DFT results

formula; space group; case; theory; remark; result
tetragonal La₂Pd₃PtP₄; P4̄m2; -; r2SCAN; -; "plasma energy ħω_p 3.82 eV; rms band velocity at the Fermi level 5.91 ×10⁵ m/s; resistivity–mean free path product (ρλ) 20.6 ×10⁻¹⁶ Ω m²; lowest plasma frequency ωp 2.52 eV; Drude plasma energy (maximum over directions) 4.32 eV; best-axis ρλ 15.8 ×10⁻¹⁶ Ω m²"
Li₄Al₃Ge₃O₁₂Br sodalite; -; T = 600 K; r2SCAN; -; "median mean free path Λ of thermal energy carriers 41 nm; v_median of heat-carrying phonons 2.8 km s⁻¹; median lifetime of heat-carrying phonons 12 ps"
orthorhombic NbAg₂; Immm; -; WC; -; E_f 0.3 eV/atom
monoclinic NiMnTe₂; P2₁/c; -; r²SCAN+rVV10; -; E_f -0.3 eV/atom
tetragonal BaMg₄Ge₂Si; P4/mmm; -; HSE12; -; lowest zone-centre optic mode frequency (negative when imaginary) 78.27 cm⁻¹
amorphous Se₀.₇₈Ge₀.₁₄As₀.₀₈; -; -; r²SCAN+rVV10; "a learned potential made the glass; this method failed its lab check; its conductivities tend to be low"; kAF (T = 600 K) 0.131 W/mK
tetragonal BiGaCrO₆; P4₂nm; T = 300 K; r2SCAN; -; "phonon thermal conductivity along the a axis 7.8 W/mK; κ_lat (b axis) 7.8 W/mK; LTC along the c-axis 7.6 W/mK"
LiCeIrH6; F-43m; -; r2SCAN; -; total DOS at the Fermi energy calculated with SOC 0.34 per eV per atom
monoclinic Cs₂AcBiS₄; P2/m; -; r²SCAN+rVV10; -; "energy above hull (E_hull) 8 meV/atom; cohesive energy per atom 4.09 eV/atom; mass density 5.33 g/cm3; energy of formation including the spin-orbit interaction -1.510 eV/atom"
rhombohedral Mg₂La₂Pt₃; R3̄m; -; OFR2; -; calculated bandgap 0.0 eV
monoclinic C₈H₁₀K₄O₁₃(201̄) slab; C2; top layer K, then KO, from the bulk band edges; HSE06; -; surface electron affinity (EA) 0.1 eV
triclinic CaAgF₅; P1̄; -; r2SCAN; -; "Néel temperature 16 K; mean-field critical temperature 34 K; Curie–Weiss temperature -32 K; energy width of the spin-wave spectrum 9.0 meV; maximum spin-wave velocity 7.9 km s⁻¹; lowest magnon propagation speed 1.6 km s⁻¹"
alpha-O; C2/m; started as C2/m; BEEF-vdW; -; magnetization M 1.0 Bohr magnetons per atom
CaHg2; P6/mmm; -; r2SCAN; -; "superconducting gap Δ 0.049 meV; London magnetic penetration depth 46 nm; superconducting coherence length 2300 nm; renormalized Sommerfeld coefficient γ0(1 + λep) 4.4 mJ/(K² mol of formula units); N(EF) for both spins 0.42 per eV per atom; ħω_p 5.2 eV"
tetragonal Mn₇AuN₂; P4/mmm; -; r2SCAN; -; calculated energy gap including spin-orbit interaction 0.00 eV
rhombohedral Li₂Si; R3̄m; -; the RPA on formation and cohesion (on r²SCAN's orbitals); -; "RPA formation energy -0.217 eV/atom; RPA atomization energy per atom 2.66 eV/atom"
C14H26N2O10; P1; -; r²SCAN+rVV10; -; conduction-band effective mass 37.00 mₑ
junction between CdMgSe (Cd fraction 0.5625) and MgSTe (Te fraction 0.5) grown on GaSb(001); -; -; HSE06 + spin-orbit coupling; -; "CBM of MgS₀.₅Te₀.₅ relative to Cd₀.₅₆₂₅Mg₀.₄₃₇₅Se 1.07 eV; VBM of Cd₀.₅₆₂₅Mg₀.₄₃₇₅Se relative to MgS₀.₅Te₀.₅ -0.281 eV; calculated band gap of Cd₀.₅₆₂₅Mg₀.₄₃₇₅Se 2.17 eV; calculated band gap of MgS₀.₅Te₀.₅ 2.96 eV"
Sc3Cu3Ge2Si; P-62m; -; r2SCAN; -; "partial DOS of Sc 3d states at EF per eV and Sc atom 0.31; partial DOS of Cu 3d states at EF per eV and Cu atom 0.035; partial DOS of Ge 4s states at EF per eV and Ge atom 0.003; partial DOS of Ge 4p states at EF per eV and Ge atom 0.053; partial DOS of Si 3p states at EF per eV and Si atom 0.13"
BaRuAs; P4/nmm; on the lattice of BaRuP; PBEsol; -; density of states N(E) averaged over approximately EF ± 0.2 eV 0.767 states/eV per atom
tetragonal La₂CuZn₄Ge₃; P4̄m2; -; r2SCAN; -; mass density 7.15 g/cm3
tetragonal MgAuGa₅; P4/mmm; -; r2SCAN; -; "absorptive part of the interband relative permittivity at 3 eV 12; absorptive part of the interband relative permittivity at 5 eV 2.5"
Cc Ga2S3(010) on Fd-3m Si(100); -; -; r²SCAN+rVV10; -; "minimum distance across the interface d_min 2.19 Å; dipole potential step across the interface 0.62 eV"
orthorhombic KCu₂NbSe₄; Ama2; barium dopant on a potassium site; r²SCAN+rVV10 with HSE06 band edges; further charges may be stable; "number of unpaired spins in charge state +1 0.00; number of unpaired spins in charge state 0 1"
tetragonal In₂CuO₄; I4/mmm; -; MACE-MPA-0 (machine-learned potential); -; E_f -1.0 eV/atom
orthorhombic BaSnS₃; Pnma; T = 600 K; r²SCAN+rVV10; -; "ω at 50% κph accumulation (100 nm grains) 49 cm⁻¹; ω at 90% κph accumulation (100 nm grains) 116 cm⁻¹"
tetragonal ordered Cd₀.₅Zn₀.₅GeBi₂; I4̄; -; MACE-MPA-0 (machine-learned potential); -; lowest zone-centre optic mode frequency (negative when imaginary) 13.96 cm⁻¹
hexagonal HoCuPb; P6₃mc; conduction electrons; r²SCAN + spin-orbit coupling; The undoped crystal's own electrons and holes change the coefficient by 10 μV/K or more up to 10²¹ per cm³ at 300 K, up to 10²¹ at 600 K and up to 10²¹ at 900 K, and the second set's often at heavier doping and lower temperature too. Those values hang on the overlap, and on giving electrons and holes the same relaxation time. r2SCAN can close a real gap. In the DFT code and without spin-orbit coupling, HSE06 gives these bands no gap; "peak relaxation-time-normalized power factor at 300 K 2.0 ×10¹⁰ W/(m K² s); peak relaxation-time-normalized power factor at 600 K 8.0 ×10¹⁰ W/(m K² s); peak relaxation-time-normalized power factor at 900 K 16 ×10¹⁰ W/(m K² s)"
rhombohedral CuSbS₃(0001) slab; R3̄; top layer 3 S, then Cu; r²SCAN+rVV10; -; shift of the outer S atoms toward the vacuum, relative to the slab midplane 0.00 Å
tetragonal ordered Mg₀.₂₅Hg₀.₂₅Cd₀.₅Se; I4̄2m; positive charge carriers (holes); r²SCAN + spin-orbit coupling; The undoped crystal's own electrons and holes change the coefficient by 10 μV/K or more up to 10¹⁸ per cm³ at 900 K, and the second set's often at heavier doping and lower temperature too. Those values hang on the gap, and on giving electrons and holes the same relaxation time. r2SCAN usually makes a gap too narrow. HSE06 gives these bands a gap of 1.50 eV; "S (900 K, doping 1e+18 cm⁻³) 681 μV K⁻¹; S (900 K, doping 1e+19 cm⁻³) 503 μV K⁻¹; S (900 K, doping 1e+20 cm⁻³) 310 μV K⁻¹; S (900 K, doping 1e+21 cm⁻³) 145 μV K⁻¹"